compound	space group	method	result
Zr3GeP	Cmcm, No. 63	r2SCAN meta-GGA	energy above the ground-state hull 78 meV per atom; cohesive energy (E_coh) 5.93 eV per atom; total DOS at the Fermi energy 0.66 per eV per atom; bare Sommerfeld coefficient 7.75 mJ/(mol K²); mass density 6.24 g/cc
HfPd6Cu5	Cmmm, No. 65	r2SCAN meta-GGA	energy above the ground-state hull 30 meV per atom; cohesive energy (E_coh) 4.55 eV per atom; total DOS at the Fermi energy 0.32 per eV per atom; bare Sommerfeld coefficient 9.2 mJ/(mol K²); mass density 11.28 g/cc; DFT+SOC formation energy -0.346 eV per atom